r²SCAN gives Si (001) with a ScNi<sub>2</sub> overlayer an energy per unit interface area of 0.09 J m-2. r²SCAN gives MgRh on AlGaN2(000-1) an energy per unit interface area of 1.90 J m-2. r²SCAN gives BP (001) with a ZrCr<sub>2</sub> overlayer an energy per unit interface area of 0.42 J m-2. r²SCAN gives Sr on c-BN(001) an energy per unit interface area of 3.11 J m-2. r²SCAN gives Si (111) with a NiP<sub>3</sub> overlayer an energy per unit interface area of 0.74 J m-2. r²SCAN predicts that Ti3Ga on diamond(110) has an energy per unit interface area of 2.89 J m-2. r²SCAN predicts that In<sub>2</sub>AsP (001) with a Ni<sub>2</sub>Si overlayer has an energy per unit interface area of 1.29 J m-2. r²SCAN gives GaN (0001) with a TiTe overlayer an energy per unit interface area of -0.93 J m-2. r²SCAN gives TaIr3 on GaAs(001) an energy per unit interface area of 1.12 J m-2. r²SCAN gives AlGaN<sub>2</sub> (0001) with a Rh<sub>2</sub>Sb overlayer an energy per unit interface area of 1.77 J m-2. r²SCAN predicts that GaAs (001) with a ZrIr<sub>3</sub> overlayer has an energy per unit interface area of 0.34 J m-2. r²SCAN gives CdTe (110) with a TaC overlayer an energy per unit interface area of 1.27 J m-2. r²SCAN gives Ga<sub>2</sub>AsSb (110) with a PdCu overlayer an energy per unit interface area of -0.19 J m-2. r²SCAN gives AlGaN<sub>2</sub> (0001) with a ScPd<sub>3</sub> overlayer an energy per unit interface area of 1.28 J m-2. r²SCAN predicts that AlN (000-1) with an YPt<sub>2</sub> overlayer has an energy per unit interface area of 1.67 J m-2. r²SCAN gives InAlAs<sub>2</sub> (001) with a Sc<sub>5</sub>Sn<sub>3</sub> overlayer an energy per unit interface area of -0.47 J m-2.